DFT results

GGA-PBEsol run on WZr₂HfN₄ (P2/m, #10) finished: unit-cell volume (8 atoms) = 89.24 Å³
r2SCAN meta-GGA run on Al₂Ag₂Mg (P1̄, #2) finished: unit cell volume (5 atoms) = 86.88 Å³, volume per atom = 17.38 Å³
r2SCAN meta-GGA run on In₃Sc₂YSe₆ (C2/m, #12) finished: conventional cell volume = 636.4 Å³, number of formula units Z = 2, volume per atom = 26.52 Å³
r2SCAN meta-GGA run on ZrCoBi (F-43m) finished: conventional cell volume (12 atoms) = 236.5 Å³
GGA-PBEsol run on MnSb₄ (P1̄, #2) finished: unit cell volume (5 atoms) = 129.5 Å³
PBE+rVV10L run on rock-salt zirconium nitride (Fm3̄m, #225) finished: volume of the conventional unit cell (8 atoms) = 96.46 Å³, volume per atom = 12.06 Å³
MACE-MPA-0 (machine-learned potential) run on CoNbSi (P4/nmm, #129) finished: volume of the unit cell = 81.67 Å³, number of atoms in the cell = 6
GGA-PBEsol run on In8SeS7 (Cm) finished: cell volume V = 744.4 Å³, number of formula units Z = 2
r2SCAN meta-GGA run on LiMnAs (P4222) finished: volume of the unit cell (Z = 4) = 215.4 Å³
SevenNet-l3i5 (machine-learned potential) run on InTiF₆ (R3̄, #148) (remark: doubtful: it relaxed to a cell whose proportions differ from the given one's by over 8%) finished: unit-cell volume (hexagonal axes, Z = 3) = 453.9 Å³, volume per atom = 18.91 Å³
PET-OMat-S (machine-learned potential) run on RhMgSb (F4̄3m, #216) finished: cell volume V = 244.3 Å³, number of atoms in the cell = 12, volume per atom = 20.36 Å³
GGA-PBE run on w-indium nitride finished: unit cell volume = 63.86 Å³, number of formula units Z = 2, volume per atom = 15.97 Å³
MACE-MPA-0 (machine-learned potential) run on Ag2MgSiS3Se (Cm) finished: unit-cell volume = 371.7 Å³, number of atoms in the cell = 16
r2SCAN+rVV10 run on HgAg₂GeTe₂S₂ (C2, #5) finished: conventional cell volume (Z = 2) = 429.8 Å³
r2SCAN meta-GGA run on ScGa2 (Imma) finished: cell volume = 212.3 Å³, number of atoms in the cell = 12
rev-vdW-DF2 run on SnVZrSe₆ (P3m1, #156) finished: volume of the unit cell (9 atoms) = 213.8 Å³
r2SCAN meta-GGA run on Sr₂Li₂IF₅ (P4/nmm, #129) finished: unit cell volume = 330.4 Å³, number of formula units Z = 2
DFT-LDA run on CuO (P42/mmc) finished: unit cell volume (4 atoms) = 41.38 Å³
r2SCAN meta-GGA run on Sn₂TiSc₃C₂ (P3m1, #156) finished: unit cell volume = 138.2 Å³, number of formula units Z = 1
r2SCAN meta-GGA run on Pt₄Cu₃Co (P4/mmm, #123) finished: unit cell volume (Z = 1) = 107.9 Å³, volume per atom = 13.49 Å³
r2SCAN meta-GGA run on La2Mg3N4 (P63/mmc) finished: volume of the conventional unit cell (Z = 2) = 275.6 Å³, volume per atom = 15.31 Å³
optB86b-vdW run on ZnY₂Te (Cmcm, #63) finished: volume of the unit cell = 416.8 Å³, number of formula units Z = 4, volume per atom = 26.05 Å³
r2SCAN meta-GGA run on Fe₂Ti₃Zr₆Hf₃Se₄ (P31m, #157) finished: cell volume V (18 atoms) = 330.2 Å³
r2SCAN meta-GGA run on Ag4InGa (Cmcm) finished: conventional cell volume = 434.0 Å³, number of formula units Z = 4
r2SCAN+rVV10+SOC run on CdCaPF (P4/nmm, #129) finished: volume of the unit cell = 145.1 Å³, number of formula units Z = 2
DFT-LDA run on PbSb₂Te₄ (R3̄m, #166) finished: unit cell volume (hexagonal axes) = 663.1 Å³, number of atoms in the cell = 21
r2SCAN meta-GGA run on PtNi6Cu (P4/mmm) finished: unit cell volume = 90.44 Å³, number of atoms in the cell = 8
r2SCAN+U run on VTi₂F₉ (P2/m, #10) finished: volume of the conventional unit cell (12 atoms) = 196.6 Å³
r2SCAN+rVV10 run on ZnNa₂GeSe₄ (Pc, #7) finished: cell volume = 398.2 Å³, number of formula units Z = 2, volume per atom = 24.89 Å³
r2SCAN meta-GGA run on Rh2MnSi (R-3m) finished: cell volume V (hexagonal axes) = 318.5 Å³, number of atoms in the cell = 24
GGA-PBE run on scheelite-type BaMoO4 (I41/a) finished: unit cell volume (24 atoms) = 414.2 Å³
GGA-PBEsol run on NiPtFe₆ (P4/mmm, #123) finished: unit-cell volume (8 atoms) = 94.42 Å³